Calculated properties

orthorhombic BaSi2 by a thermal average over PBEsol's bands (fitted to HSE06's) -> HSE06 conductivity effective mass of electrons 0.639 m0